Task: estimate the r²SCAN result for Y$_2$NiPdC (P4/mmm).
Answer: spectral reflectance R(λ) at 450 nm 45 %, spectral reflectance R(λ) at 550 nm 46 %, spectral reflectance R(λ) at 633 nm 51 % and spectral reflectance R(λ) at 650 nm 51 %

Task: estimate the HSE12+SOC result for Sc$_3$GeS$_2$ (11$\bar{2}$0) (P$\bar{3}$m1) (film thickness 7.4 Å).
Answer: vacuum work function 3.59 eV